monoclinic Ta₂Se₃ in P2₁/m, no. 11; r²SCAN, with independent particles; film's extinction coefficient k at 365 nm: 1.64; film's refractive index n at 365 nm: 3.07